Calculated properties

At the r2SCAN+D3(BJ) level, substitutional Cl on the O site (1-fold site) in BaH5O3Br (P4/nmm) (site fraction 1/12) shows a mean distance from the doped site to its nearest neighbour of 2.173 Å and a change in volume per atom of 16.41 %.